Computed values

w-InN
functional: GFN1-xTB (tight binding)
volume of the conventional unit cell (4 atoms): 69.65 Å³

Bi2La8AsP3Te2 (space group #12)
functional: HSE12s
volume of the conventional unit cell (32 atoms): 1005 Å³
volume per atom: 31.39 Å³

AlIn3Ga2N6 (space group #38)
functional: DFT (PBEsol)
unit-cell volume (24 atoms): 262.7 Å³
volume per atom: 10.95 Å³

LuGa3Al2P6 (space group P3m1)
functional: r2SCAN meta-GGA
conventional cell volume (Z = 1): 260.3 Å³
volume per atom: 21.69 Å³

Nb2Se2S (space group #11)
functional: r²SCAN+D4
unit-cell volume: 193.3 Å³
number of atoms in the cell: 10

SnGaAg6 (space group #187)
functional: r²SCAN+rVV10
cell volume V: 140.6 Å³
number of formula units Z: 1
volume per atom: 17.57 Å³

Sn4Zn4AsP5Sb2 (space group #1)
functional: DFT (PBEsol)
cell volume V: 393.4 Å³
number of formula units Z: 1

NiCr3 (space group #223)
functional: PET-OMat-S (machine-learned potential)
volume of the unit cell (8 atoms): 90.51 Å³

SnGa3Pt4Sr2 (space group #115)
functional: r2SCAN meta-GGA
conventional cell volume: 206.0 Å³
number of formula units Z: 1

Y2ZrN3 (space group I4/mmm)
functional: r2SCAN meta-GGA
unit-cell volume (Z = 2): 163.8 Å³

Sc3NbRh4 (space group P4/mmm)
functional: r2SCAN meta-GGA
unit cell volume (Z = 1): 130.7 Å³
volume per atom: 16.34 Å³

Sc2S2Te (space group #71)
functional: rev-vdW-DF2
unit cell volume: 246.5 Å³
number of atoms in the cell: 10

TaTl3S4 (space group #217)
functional: r²SCAN+rVV10
volume of the unit cell: 448.0 Å³
number of formula units Z: 2
volume per atom: 28.00 Å³

Re2PaGe (space group #225)
functional: DFT (PBEsol)
cell volume (Z = 4): 275.4 Å³
volume per atom: 17.21 Å³

TiNbPd8 (space group Amm2)
functional: r2SCAN meta-GGA
unit-cell volume (20 atoms): 300.6 Å³

Pd2Ga (space group Pnma)
functional: DFT (PBE)
volume of the conventional unit cell: 180.6 Å³
number of atoms in the cell: 12

ZrNp3Cs3Se8 (space group #166)
functional: r²SCAN+rVV10
cell volume V (hexagonal axes): 1557 Å³
number of formula units Z: 3

HgNa2GeSe4 (space group #82)
functional: r2SCAN meta-GGA
unit cell volume (16 atoms): 462.4 Å³

PtLa2BaO5 (space group #127)
functional: r2SCAN meta-GGA
conventional cell volume: 283.7 Å³
number of atoms in the cell: 18

RuMgO4Cl (space group #12)
functional: DFT (PBEsol)
unit cell volume: 493.0 Å³
number of formula units Z: 4
volume per atom: 17.61 Å³

AlMn3Nb2 (space group #65)
functional: DFT (PBEsol)
unit cell volume (Z = 2): 160.0 Å³

Ag3Zr6TiHf2 (space group #65)
functional: PET-MAD-S 1.6 (machine-learned potential)
volume of the conventional unit cell (24 atoms): 509.7 Å³

LaGa2 (space group P6/mmm)
functional: DFT-LDA
cell volume (Z = 1): 67.69 Å³

LiNa2TeF (space group #123)
functional: r2SCAN meta-GGA
unit-cell volume (Z = 1): 92.84 Å³